Crystal, Space group, Case, Theory, Remark, Result
Fe2Ge3O8, C2/m, at 600 K, r2SCAN+U, -, a-axis lattice thermal conductivity of a single 100 nm grain 3.7 W/(m·K); b-axis lattice thermal conductivity of a single 100 nm grain 5.1 W/(m·K); phonon thermal conductivity in the c direction inside one 100 nm grain 5.7 W/(m·K)
Ga4Sb2SnTe, I-42m, at 600 K, r2SCAN+rVV10, -, a-axis lattice thermal conductivity of a single 100 nm grain 3.5 W/(m·K); b-axis lattice thermal conductivity of a single 100 nm grain 3.5 W/(m·K); phonon thermal conductivity in the c direction inside one 100 nm grain 3.0 W/(m·K)
calcium niobium tungsten oxide (Ca2NbWO6), P21/c, at 600 K, r2SCAN+U, -, a-axis lattice thermal conductivity of a single 100 nm grain 2.5 W/(m·K); b-axis lattice thermal conductivity of a single 100 nm grain 2.5 W/(m·K); phonon thermal conductivity in the c direction inside one 100 nm grain 2.4 W/(m·K)
AlBaGeH, P3m1, at 300 K, r2SCAN, -, a-axis lattice thermal conductivity of a single 100 nm grain 6.1 W/(m·K); b-axis lattice thermal conductivity of a single 100 nm grain 6.1 W/(m·K); phonon thermal conductivity in the c direction inside one 100 nm grain 4.0 W/(m·K)
barium terbium palladium oxide (BaTb2PdO5), P4/mbm, at 300 K, r2SCAN, -, a-axis lattice thermal conductivity of a single 100 nm grain 2.5 W/(m·K); b-axis lattice thermal conductivity of a single 100 nm grain 2.5 W/(m·K); phonon thermal conductivity in the c direction inside one 100 nm grain 3.1 W/(m·K)
AsCdPSi, Cc, at 600 K, r2SCAN, -, a-axis lattice thermal conductivity of a single 100 nm grain 2.1 W/(m·K); b-axis lattice thermal conductivity of a single 100 nm grain 1.8 W/(m·K); phonon thermal conductivity in the c direction inside one 100 nm grain 2.1 W/(m·K)
CrIrF6, R-3, at 300 K, r2SCAN+U, -, a-axis lattice thermal conductivity of a single 100 nm grain 9.5 W/(m·K); b-axis lattice thermal conductivity of a single 100 nm grain 9.5 W/(m·K); phonon thermal conductivity in the c direction inside one 100 nm grain 13 W/(m·K)
magnesium gallium selenide (Mg3Ga2Se6), R3, at 600 K, r2SCAN+rVV10, -, a-axis lattice thermal conductivity of a single 100 nm grain 1.4 W/(m·K); b-axis lattice thermal conductivity of a single 100 nm grain 1.4 W/(m·K); phonon thermal conductivity in the c direction inside one 100 nm grain 1.5 W/(m·K)
Bi2BrGdO4, P4/mmm, at 600 K, r2SCAN, -, a-axis lattice thermal conductivity of a single 100 nm grain 3.6 W/(m·K); b-axis lattice thermal conductivity of a single 100 nm grain 3.6 W/(m·K); phonon thermal conductivity in the c direction inside one 100 nm grain 0.56 W/(m·K)
As2PSb, Pm, at 300 K, r2SCAN+rVV10, "metallic, and in good metals electrons carry most of the heat; the lattice part leaves out scattering by electrons, so may be too high", a-axis lattice thermal conductivity of a single 100 nm grain 1.5 W/(m·K); b-axis lattice thermal conductivity of a single 100 nm grain 10 W/(m·K); phonon thermal conductivity in the c direction inside one 100 nm grain 2.6 W/(m·K)
strontium nitride hydride (Sr2NH), R-3m, at 300 K, r2SCAN, -, a-axis lattice thermal conductivity of a single 100 nm grain 6.1 W/(m·K); b-axis lattice thermal conductivity of a single 100 nm grain 6.1 W/(m·K); phonon thermal conductivity in the c direction inside one 100 nm grain 1.8 W/(m·K)
KNiGa2(PO4)3·2H2O, C2/c, at 300 K, r2SCAN+U, -, phonon thermal conductivity in the c direction inside one 100 nm grain 1.5 W/(m·K)
PbSb2O6-type CaSb2O6, P-31m, at 300 K, r2SCAN, -, a-axis lattice thermal conductivity of a single 100 nm grain 10 W/(m·K); b-axis lattice thermal conductivity of a single 100 nm grain 10 W/(m·K); phonon thermal conductivity in the c direction inside one 100 nm grain 3.8 W/(m·K)
Cl2Cu3O4Sr2, I4/mmm, at 300 K, r2SCAN, -, a-axis lattice thermal conductivity of a single 100 nm grain 4.4 W/(m·K); b-axis lattice thermal conductivity of a single 100 nm grain 4.4 W/(m·K); phonon thermal conductivity in the c direction inside one 100 nm grain 0.94 W/(m·K)
Ba4CaTe5, R-3m, at 600 K, r2SCAN+rVV10, -, a-axis lattice thermal conductivity of a single 100 nm grain 1.6 W/(m·K); b-axis lattice thermal conductivity of a single 100 nm grain 1.6 W/(m·K); phonon thermal conductivity in the c direction inside one 100 nm grain 1.5 W/(m·K)
Cs2SiS3, C2/m, at 300 K, r2SCAN+rVV10, -, a-axis lattice thermal conductivity of a single 100 nm grain 0.51 W/(m·K); b-axis lattice thermal conductivity of a single 100 nm grain 0.71 W/(m·K); phonon thermal conductivity in the c direction inside one 100 nm grain 0.44 W/(m·K)
Li2MgGeO4, Pmn21, at 300 K, r2SCAN, -, a-axis lattice thermal conductivity of a single 100 nm grain 15 W/(m·K); b-axis lattice thermal conductivity of a single 100 nm grain 6.4 W/(m·K); phonon thermal conductivity in the c direction inside one 100 nm grain 13 W/(m·K)
calcium copper zinc phosphide (Ca2CuZn2P3), P63/mmc, at 300 K, r2SCAN, -, a-axis lattice thermal conductivity of a single 100 nm grain 4.5 W/(m·K); b-axis lattice thermal conductivity of a single 100 nm grain 4.5 W/(m·K); phonon thermal conductivity in the c direction inside one 100 nm grain 1.8 W/(m·K)
Cu2S3SiTeZn, Cm, at 600 K, r2SCAN, -, a-axis lattice thermal conductivity of a single 100 nm grain 1.6 W/(m·K); b-axis lattice thermal conductivity of a single 100 nm grain 1.5 W/(m·K); phonon thermal conductivity in the c direction inside one 100 nm grain 1.5 W/(m·K)
perovskite dysprosium cobaltate, -, at 300 K, r2SCAN+U, -, a-axis lattice thermal conductivity of a single 100 nm grain 6.2 W/(m·K); b-axis lattice thermal conductivity of a single 100 nm grain 6.0 W/(m·K); phonon thermal conductivity in the c direction inside one 100 nm grain 5.6 W/(m·K)
InVO4, Pnc2, at 300 K, r2SCAN, -, a-axis lattice thermal conductivity of a single 100 nm grain 5.5 W/(m·K); b-axis lattice thermal conductivity of a single 100 nm grain 3.9 W/(m·K); phonon thermal conductivity in the c direction inside one 100 nm grain 2.6 W/(m·K)
AlFO4S, C2/c, at 300 K, r2SCAN, -, a-axis lattice thermal conductivity of a single 100 nm grain 6.1 W/(m·K); b-axis lattice thermal conductivity of a single 100 nm grain 5.9 W/(m·K); phonon thermal conductivity in the c direction inside one 100 nm grain 6.7 W/(m·K)
As2BaSi2, P42mc, at 300 K, r2SCAN+rVV10, -, a-axis lattice thermal conductivity of a single 100 nm grain 1.5 W/(m·K); b-axis lattice thermal conductivity of a single 100 nm grain 1.5 W/(m·K); phonon thermal conductivity in the c direction inside one 100 nm grain 1.2 W/(m·K)
strontium tantalum oxynitride (SrTaO2N), Cc, at 600 K, r2SCAN, -, a-axis lattice thermal conductivity of a single 100 nm grain 2.7 W/(m·K); b-axis lattice thermal conductivity of a single 100 nm grain 2.2 W/(m·K); phonon thermal conductivity in the c direction inside one 100 nm grain 2.9 W/(m·K)